DFT results

derived from HSE06, and from the study of self-trapping (r2SCAN, with the carrier's self-interaction removed), with any spin-orbit correction gives Bi2TeO6 [Cmce] a computed electron polaron level relative to the valence band maximum, with any spin-orbit correction to E_g of 1.98 eV.